MgPtGa intermetallic (space group P6̄m2) / HSE06 hybrid DFT (remark: doubtful: it includes the strain energy of another functional's geometry) / structural energy difference relative to the I4mm form -21.95 meV per atom